DFT results

Within r2SCAN shifted to the HSE06 gap+SOC, AgBiF4 (I41md) is found to have a n(0) of 1.69, an ε_∞ of 2.86, a refractive index at 589 nm of 1.73, a static electronic birefringence of 0.023, a birefringence Δn at 589 nm of 0.023 and an Abbe number V_d of 27. L11 CoPt (R-3m) was studied in r2SCAN meta-GGA, where its Co 3d orbital occupancy per atom equals 7.7, its occupied Co 3d band center relative to the Fermi level equals -2.51 eV, its Pt 5d orbital occupancy per atom equals 9.0 and its occupied Pt 5d band center relative to the Fermi level equals -4.05 eV. Within PET-MAD-S 1.6 (machine-learned potential), LaSc3As4Se4 (Pm) (+0.75% biaxial strain in the (010) plane) is found to have an average volume per atom of 22 Å^3/atom. Within r2SCAN+rVV10, glassy silicon aluminum oxynitride (Al/(Si+Al) = 0.05, N/(N+O) = 0.37) (remark: a learned potential made the glass) is found to have a mass density (ρ) of 2.52 g/cm3. Y3Ir2CuAl3 (P-62m) (at the lattice parameters of Y3Ni2CuAl3) was studied in DFT (PBEsol), where its ρ(300 K) equals 26 μΩ·cm. Mg2GaTaN4 (Pmn21) was studied in r2SCAN meta-GGA, where its electron m* (∥ c) equals 0.94 m₀, its electron m* (∥ a) equals 1.0 m₀ and its electron effective mass along b equals 3.5 m₀. Within r2SCAN meta-GGA, the Si-Sr pair (SiHf–SrHf) in ordered Hf0.5Zr0.5O2 (Pc) (ordered alloy structure) is found to have a binding energy of the complex for Si_Hf^{0} + Sr_Hf^{-2} → (Si_Hf–Sr_Hf)^{-2} (energy cost of separating the pair) of 0.86 eV. Within r2SCAN meta-GGA, Ca4BiPO (I4mm) is found to have a K/μ of 1.38, a longitudinal sound velocity of 5.07 km s⁻¹, a shear-wave speed c_s of 3.07 km s⁻¹, an average elastic wave velocity v_m of 3.40 km s⁻¹, a Θ_D of 349 K and a minimum lattice thermal conductivity of 0.74 W/(m·K). Holes in CuAu-ordered GaAlAs2 (P-4m2) was studied in HSE06+SOC, where its peak relaxation-time-normalized power factor at 300 K with S at least 100 μV K⁻¹ in absolute value equals 7.3 ×10¹⁰ W/(m K² s) and its peak relaxation-time-normalized power factor at 600 K with S at least 100 μV K⁻¹ in absolute value equals 30 ×10¹⁰ W/(m K² s). Fr2SrV4O12 (P4/mmm) was studied in r2SCAN+U, where its vibrational contribution to the free energy at 50 K equals 66 meV atom⁻¹, its vibrational contribution to the free energy at 100 K equals 62 meV atom⁻¹, its vibrational contribution to the free energy at 200 K equals 47 meV atom⁻¹, its vibrational contribution to the free energy at 298 K equals 24 meV atom⁻¹, its vibrational contribution to the free energy at 600 K equals -82 meV atom⁻¹ and its vibrational contribution to the free energy at 1000 K equals -277 meV atom⁻¹. Ca3Al2O6 (I4/mmm) was studied in r2SCAN+rVV10, where its B_0 equals 153 GPa. HfPtS4 (P-3m1) (-2% isotropic strain within the (0001) plane) was studied in DFT-LDA, where its softest optical mode frequency at q = 0 (negative if unstable) equals 32.81 cm-1.